Calculated properties

orthorhombic LaCrSi2 [Cmcm, no. 63] by r2SCAN + spin-orbit coupling → orbital moments (spins along b, La) 0.000 μB
monoclinic Cs2ThI4Br2 [C2/m, no. 12] by r2SCAN+rVV10 → formation energy -1.78 eV/atom
MgNbCo2 [Fm-3m] by PET-OMat-S (machine-learned potential) → shear modulus (Hill average) 71.85 GPa, Young's modulus (Hill average) 186.1 GPa, elastic constant C11 225.9 GPa, elastic constant C12 114.5 GPa, elastic constant C44 85.17 GPa, Poisson's ratio (Hill average) 0.295
Ta4C2SbAs [P-6m2], (11-20) surface, 5.0 Å film by DFT-r2SCAN → surface energy 2.08 J/m2
Dy3GaO6 [Cmc21] by Boltzmann equation in r2SCAN → share of the lattice thermal conductivity that is tunnelling between modes at 300 K by the Boltzmann equation in r2SCAN 5.71 %, ratio of the best direction's lattice thermal conductivity to the worst's at 300 K by the Boltzmann equation in r2SCAN 1.49, lattice thermal conductivity in its worst direction at 300 K by the Boltzmann equation in r2SCAN 4.91 W/(m K), mean width of the phonons, as a share of their frequency, at 300 K by the Boltzmann equation in r2SCAN 1.83 %, mean lattice thermal conductivity in r2SCAN at 300 K 6 W/(m K)
trigonal La6Sb2AsBr6 [P-31m, no. 162] by PET-MAD-S 1.6 (machine-learned potential) (remark: doubtful: it includes the strain energy of another functional's geometry) → energy of mixing from La2SbBr2 and La2AsBr2 in the P-3m1 structure 4.007 meV/atom
monoclinic Ba2CdRuO6 [C2/m, no. 12], 99Ru nuclear gamma resonance (NGR) spectrum by DFT-r2SCAN → isomer shift against Ru metal (Ru) 0.29 mm/s, quadrupole coupling (Ru) 0.03 mm/s, field gradient Vzz (Ru) 0.37 ×10²¹ V/m², field gradient's asymmetry (Ru) 0.52
rhombohedral K4BeP2 [R-3m, no. 166] by DFT-HSE06 → calculated band gap 1.89 eV
hexagonal calcium chloride hydroxide [P63mc, no. 186], N on the O site, under the most favorable growth conditions for the defect by r2SCAN with HSE06 band edges → formation energy with Fermi level at valence band top (charge +3) 0.17 eV, formation energy with Fermi level at valence band top (charge +1) 1.67 eV, formation energy with Fermi level at valence band top (charge 0) 3.64 eV, formation energy with Fermi level at valence band top (charge -1) 7.18 eV
hexagonal Ho2RuIr3 [P63/mmc, no. 194] by DFT-r2SCAN → volume 17.5 Å³/atom
K2Po [Fm-3m] by r2SCAN+rVV10 shifted to the HSE06 gap → refractive index at long wavelengths 1.98, electronic permittivity 3.92, refractive index at 589 nm 2.18, onset of direct absorption at 1 per μm 2.41 eV, calculated onset above band gap 0.05 eV, onset of direct absorption at 10 per μm 3.15 eV
monoclinic Sr31Mg16Sb32 [Cm, no. 8] by DFT-r2SCAN → shear modulus 18 GPa, Young's modulus 46 GPa
rock-salt niobium monocarbide [Fm-3m, no. 225] by r2SCAN+D3 → bulk modulus 320 GPa; vs lab value: bulk modulus = 296 GPa
Re(0001) on ZrO2(−111) (baddeleyite structure) by r2SCAN+rVV10 with HSE06 band edges → electron barrier 1.63 eV
C14H13Cl2NO4 [P-1] by r2SCAN+rVV10 → electrons per atom (filled shells, N 2p) 3.8, band centre from the valence band top (filled shells, N 2p) -3.98 eV, electrons per atom (filled shells, Cl 3p) 5.1, band centre from the valence band top (filled shells, Cl 3p) -2.84 eV
tetragonal silicon disulfide [I-42d, no. 122], B on the Si site by r2SCAN, against HSE06's band edges → defect's donor level, below the conduction-band bottom 3.26 eV